Calculated properties

hexagonal FeSn(101̄0) on a tetragonal MgGeP₂(101) substrate; r2SCAN+rVV10 with HSE06 band edges (remark: this method failed a lab check: a barrier's change between two metals on one substrate); electron injection barrier 1.11 eV; hole injection barrier 0.971 eV
SrVO₃ on top of GaN(101̄0); r2SCAN with HSE06 band edges (remark: this method failed its lab check); electron injection barrier 1.05 eV; hole injection barrier 2.10 eV
cubic Sc₃InN(110) on a cubic LaAlO₃(110) substrate, fit 2; r2SCAN+rVV10 with HSE06 band edges (remark: this method failed a lab check: a barrier's change between two metals on one substrate); electron injection barrier -0.0595 eV; hole injection barrier 4.93 eV
Ru(101̄1) contact to GaSe monolayer; r2SCAN+rVV10 with HSE06 band edges (remark: this method failed a lab check: a barrier's change between two contacts, against spectra); electron injection barrier 0.975 eV; hole injection barrier 2.013 eV